Computed values

r²SCAN predicts that ScCuAs2 (scandium copper arsenide) (space group I4/mmm, tetragonal) has a CIE 1976 lightness of 78, an a* coordinate in CIELAB color space of -1, a CIE 1976 b* coordinate of 2 and a C*ab of 3. r²SCAN gives BaCa2Ge4 (space group Immm) a CIE 1976 lightness of 69, an a* coordinate in CIELAB color space of -2, a CIE 1976 b* coordinate of -5 and a C*ab of 5.